Simulation summary

Calculations on Ir6 Ta1 W1 (P-6m2, #187) with DFT (PBEsol) yield a volume of the conventional unit cell (Z = 1) of 115.9 Å³ and a volume per atom of 14.49 Å³.
With DFT (PBEsol), we obtain for Se8 Ta1 Ti2 V1 (Cmm2, #35) a cell volume of 518.8 Å³, a number of atoms in the cell of 24 and a volume per atom of 21.62 Å³.